Computed values

Within PBEsol, tungsten carbide (WC) (P6_3mc, No. 186) is found to have a volume of the conventional unit cell of 49.56 Å³ and a number of formula units Z of 2.